DFT results

According to PBEsol, Mg1 Ti1 (space group Cmme, No. 67) has a cell volume of 152.4 Å³ and a number of formula units Z of 4.